Simulation summary

non-crystalline C0.6H0.23Si0.09O0.08 (mass density 2.259 g cm⁻³); r²SCAN+rVV10 (remark: a learned potential made the glass; this method failed its lab check; its conductivities tend to be low); Allen-Feldman thermal conductivity at room temperature: 1.11 W m⁻¹ K⁻¹; heat diffusivity at room temperature: 0.595 mm²/s
Ti6Ga2O in Fm-3m; DFT-HSE06; enthalpy of formation: -0.9 eV per atom
Tl2AgF7 in Cmmm; r²SCAN+SOC; valence-band spin splitting: 0.00 meV; valence-band spin-splitting coefficient α: 0.00 eV Å; conduction-band spin splitting: 0.00 meV; spin-splitting coefficient α for conduction electrons: 0.00 eV Å
eta-carbide-type Ti3Zn3O; DFT-r2SCAN; enthalpy of formation: -1.0 eV per atom
Sr7Sn(BO3)6 in R-3; DFT-r2SCAN; Δa/a_0 in percent at a ΔV/V_0 of 1%: 0.42; percent change in lattice parameter c per 1% change in volume: 0.16
Al3PAs2 in I-4m2, under biaxial strain of +1% in the (001) plane; DFT-HSE06; computed smallest direct gap: 2.555 eV
ordered Hf0.5Zr0.5TaSi in I4mm; DFT-r2SCAN; N(E_F) with SOC: 0.41 per eV per atom; spin-orbit-corrected cohesive energy E_coh: 6.72 eV per atom
copper(I) sulfate in Fddd, (011)-oriented surface, Cu termination above O, from the bulk band edges; DFT-HSE06; surface ionization potential: 6.0 eV